Calculated properties

## Li2BaMg2Si2 (space group R-3m, #166)
HSE06 + spin-orbit coupling results
intrinsic electron or hole concentration at 300 K: 1.4e+19 cm^-3
intrinsic electron or hole concentration at 600 K: 4.3e+19 cm^-3
intrinsic electron or hole concentration at 900 K: 8.6e+19 cm^-3

## SrSnOTe (space group Pnma)
r²SCAN + spin-orbit coupling results
intrinsic electron or hole concentration at 600 K: 6e+14 cm^-3
intrinsic electron or hole concentration at 900 K: 6.4e+16 cm^-3